| Crystal | Functional | Remark | Result |
|---|---|---|---|
| Fm-3m Al(100) on I4/mmm Sm2O2Te(101), fit 3 | r2SCAN+rVV10 | this method failed a lab check: work of separation | work of separation 0.929 J/m² |
| indium(101) bonded to lithium phosphate (010) | r2SCAN+rVV10 | this method failed a lab check: a work of adhesion's change between two substrates | work of separation 0.37 J/m²; work of adhesion (at most twice the metal's surface energy) 0.37 J/m²; contact angle 106 degrees |
| Fm-3m Ar(110) on P2/c GdTaO4(001) | r2SCAN+rVV10 | - | work of separation 0.159 J/m²; shortest distance across 3.19 Å; interface dipole -0.497 eV |
| Fm-3m sodium chloride (100) with a Pnma platinum monogermanide (001) overlayer | r2SCAN+rVV10 | this method failed a lab check: work of separation | work of separation 0.247 J/m² |
| aluminum(111) bonded to aluminum nitride (10−10) | r2SCAN+rVV10 | this method failed its lab check | work of separation 1.91 J/m²; work of adhesion (at most twice the metal's surface energy) 1.91 J/m²; contact angle 31 degrees |
| Cmc2_1 Ag5SbS4(010) with a Fm-3m lead selenide (111) overlayer | r2SCAN+rVV10 | - | work of separation 0.32 J/m²; shortest distance across 3.03 Å; interface dipole -0.64 eV |
| Fm-3m rhodium(111) with a Fm-3m platinum(111) overlayer | r2SCAN+rVV10 | - | work of separation 4.50 J/m²; shortest distance across 2.73 Å; contact potential 0.554 eV |
| Pmn2_1 Ag3PSe4(010) with a P6_3/mmc PtSn(10-11) overlayer | r2SCAN+rVV10 | this method failed a lab check: work of separation | work of separation 1.22 J/m² |
| sodium(110) bonded to iridium monosilicide (011) | r2SCAN+rVV10 | - | work of separation 1.60 J/m²; work of adhesion (at most twice the metal's surface energy) 0.53 J/m²; contact angle 0 degrees; spacing 1.72 Å |
| F-43m zinc sulfide (100) with a Pm-3m potassium nickel trifluoride (100) overlayer | r2SCAN+rVV10 | - | work of separation 0.979 J/m²; shortest distance across 2.02 Å; interface dipole 0.392 eV |
| Amm2 barium titanate (100) with a Pnnm iron diarsenide (101) overlayer | r2SCAN+rVV10 | - | work of separation 1.26 J/m²; shortest distance across 1.90 Å; interface dipole 0.495 eV |
| R-3 bismuth triiodide (0001) with a R-3m KNdS2(0001) overlayer | r2SCAN+rVV10 | - | work of separation 0.20 J/m²; shortest distance across 3.60 Å |
| P6_3/mmc ruthenium(10-10) with a Cmcm Hf3AlN(001) overlayer | r2SCAN+rVV10 | - | work of separation 5.05 J/m²; shortest distance across 2.45 Å; contact potential -0.786 eV |
| F-43m AlP(100) on P4/nmm WO3(001) | r2SCAN+rVV10 | - | work of separation 1.90 J/m²; shortest distance across 1.87 Å; interface dipole 0.45 eV |
| P4/nmm tungsten trioxide (001) with a Pnma sodium magnesium fluoride (010) overlayer | r2SCAN+rVV10 | - | work of separation 0.395 J/m²; shortest distance across 2.11 Å; interface dipole 0.424 eV |
| P6_3/mmc thulium(0001) with a Fm-3m aluminum(111) overlayer | r2SCAN+rVV10 | - | work of separation 2.72 J/m²; shortest distance across 2.86 Å; contact potential 0.699 eV |
| P41212 Ti5Si4(001) on Pm-3m BaSnO3(100) | r2SCAN+rVV10 | this method failed a lab check: work of separation | work of separation 3.10 J/m² |
| Pnna GeAsSe(001) with a Fd-3m TiW(100) [bcc (100)] overlayer | r2SCAN+rVV10 | this method failed a lab check: work of separation | work of separation 3.02 J/m² |
| P4_132 Mo3Al2C(100) with a P6_3/mmc ruthenium(0001) overlayer | r2SCAN+rVV10 | - | work of separation 4.59 J/m²; shortest distance across 2.07 Å; contact potential 0.837 eV |
| I4/m Hf5Te4(110) with a Fm-3m aluminum(111) overlayer | r2SCAN+rVV10 | - | work of separation 1.18 J/m²; shortest distance across 2.84 Å; contact potential 0.573 eV |
| Fm-3m cesium hexafluorogermanate (110) with an I-42d silver gallium selenide (101) overlayer | r2SCAN+rVV10 | - | work of separation 0.20 J/m²; shortest distance across 2.01 Å; interface dipole 0.90 eV |
| molybdenum(110) bonded to zinc fluoride (110) | r2SCAN+rVV10 | this method failed a lab check: a work of adhesion's change between two substrates | work of separation 1.17 J/m²; work of adhesion (at most twice the metal's surface energy) 1.17 J/m²; contact angle 131 degrees |
| I4_1/amd dimolybdenum nitride (001) with a Cmcm chromium monoboride (010) overlayer | r2SCAN+rVV10 | - | work of separation 6.03 J/m²; shortest distance across 1.91 Å; contact potential 0.269 eV |
| niobium(110) bonded to tungsten carbide-structured tantalum nitride (10−10) | r2SCAN+rVV10 | this method failed its lab check | work of separation 3.85 J/m²; work of adhesion (at most twice the metal's surface energy) 3.85 J/m²; contact angle 56 degrees |
| antimony(0001) bonded to molybdenum mononitride (10−11) | r2SCAN+rVV10 | - | work of separation 1.48 J/m²; work of adhesion (at most twice the metal's surface energy) 0.60 J/m²; contact angle 0 degrees; spacing 2.28 Å |
| Pnma LaAsTe(001) with a F-43m zinc sulfide (110) overlayer, coincidence cell 2 | r2SCAN+rVV10 | - | work of separation 0.597 J/m²; shortest distance across 2.62 Å; interface dipole 0.684 eV |
| Pm-3m SrMg(110) with a P4_2/nmc Nb4O5(100) overlayer | r2SCAN+rVV10 | - | work of separation 2.34 J/m²; shortest distance across 1.97 Å; contact potential 0.967 eV |
| P6_3/mmc molybdenum diselenide (0001) with a R-3c tellurium trioxide (0001) overlayer | r2SCAN+rVV10 | - | work of separation 0.770 J/m²; shortest distance across 1.67 Å; interface dipole 3.04 eV |
| F-43m YNiSb(100) with an I4/mmm molybdenum disilicide (001) overlayer | r2SCAN+rVV10 | this method failed a lab check: work of separation | work of separation 2.61 J/m² |
| Pnma SrV2O6(100) on R-3m Bi2Se3(0001) | r2SCAN+rVV10 | - | work of separation 0.126 J/m²; shortest distance across 2.83 Å; interface dipole 0.481 eV |
| Fm-3m potassium iodide (100) with a Pm-3m HoRh(110) overlayer | r2SCAN+rVV10 | this method failed a lab check: work of separation | work of separation 0.667 J/m² |
| F-43m boron arsenide (110) with a P2_1/c arsenic triselenide (010) overlayer | r2SCAN+rVV10 | - | work of separation 0.289 J/m²; shortest distance across 3.17 Å; interface dipole -0.0458 eV |